formula; symmetry; system; theory; surface ionization potential [eV]
RuSi2; Cmce; (001) surface, ending in 2 Si over 2 Ru, from the bulk band edges; r²SCAN; 4.58
CsMn2FeO6; C2/m; (0 0 1) surface plane; r²SCAN+U; 3.28
BeZn4S3Te2; R3m; (11-20) surface plane, 7.9 Å thick; DFT-LDA; 5.60
LiSrBO3; P21/c; (1 0 0) surface plane, terminated by O over Li, from the bulk band edges; HSE; 6.72
Zn2Ga2Te3; I41/amd; (1 0 3) surface plane; r²SCAN+rVV10; 4.25
Zn2P2Se6; R-3; (0001) surface plane, terminated by 3 Se over P, from the bulk band edges; r²SCAN+rVV10; 5.82
ZrP2O6F2; P-3m1; free-standing 2D crystal, 1L; HSE06+D3; 9.23
Sr2MnTe2F2; P-4m2; (1 1 0) surface plane, terminated by MnF2 over Sr2Te2, from the bulk band edges; r²SCAN; 6.33
Co(VO)2(PO4)2; P21/c; (010) surface, ending in P over CoO4, from the bulk band edges; HSE; 7.52
Ag2ZnI4; Pmn21; (0 1 0) surface plane, terminated by Ag2I2 over Zn, from the bulk band edges; HSE; 6.69
RbLaSe2; R-3m; (11-20) surface, 17.6 Å film; GGA-PBEsol; 4.29
BaCu2Ge2O7; Pnma; (1 0 0) surface plane, terminated by O over BaGe2, 2 O and 4 O, from the bulk band edges; r²SCAN; 5.13